First-principles data

HSE06 predicts that Ir substituting for Si in β-Sr2SiO4 [P21/c] (1 in 4) has a lattice constant a of 5.804 Å, a lattice constant b of 7.172 Å, a lattice constant c of 11.31 Å, a mean distance from the doped site to its 4 nearest neighbours of 1.883 Å and a change in volume per atom of 4.786 %.
r2SCAN predicts that O substituting for C in Nb2AlC MAX phase [P63/mmc] (1 in 8) has a lattice constant a of 3.084 Å, a lattice constant c of 14.04 Å, a mean distance from the doped site to its 6 nearest neighbours of 2.231 Å and a change in volume per atom of -0.615 %.
r2SCAN predicts that the point defect Ag_Cu in Pt5Cu2Ga [Pbam] (1 out of 8) has a lattice constant a of 5.415 Å, a lattice constant b of 10.76 Å, a lattice constant c of 3.952 Å, a mean distance from the doped site to its 12 nearest neighbours of 2.784 Å and a change in volume per atom of 1.190 %.
PBEsol predicts that PbCuF4 [C2/m] has a lattice constant a of 6.035 Å, a lattice constant b of 5.737 Å, a lattice constant c of 5.416 Å, a density of 6.324 g/cm³, a mean distance to the nearest neighbour of 2.001 Å and a β of the conventional cell of 103.8 °.